Calculated properties

Compound & Space group & Theory & Result \\
\hline
Ti13Ga3B20 & Pmmm & DFT-r2SCAN & conventional cell volume (36 atoms) 345.6 Å³; volume per atom 9.600 Å³ \\
ordered W0.5Mo0.5Se2 & Pmma, #51 & PBE+D3(BJ) & volume of the conventional unit cell (12 atoms) 237.8 Å³ \\
Ir3Si & Fm-3m, #225 & DFT-r2SCAN & conventional cell volume 227.0 Å³; number of atoms in the cell 16 \\
MgHg3SeTe3 & R3m, #160 & DFT (LDA) & volume of the unit cell (hexagonal axes) 770.3 Å³; number of formula units Z 3 \\
BaAl2Ge2 & I4/mmm, #139 & DFT-r2SCAN & volume of the conventional unit cell (10 atoms) 237.7 Å³ \\
TiO & Pm, #6 & r2SCAN+U & unit cell volume (18 atoms) 191.0 Å³; volume per atom 10.61 Å³ \\
TaH & Cccm, #66 & r2SCAN-L & volume of the conventional unit cell (8 atoms) 82.19 Å³ \\
VMo3N4 & P-3m1, #164 & DFT-PBE & unit cell volume 78.04 Å³; number of atoms in the cell 8 \\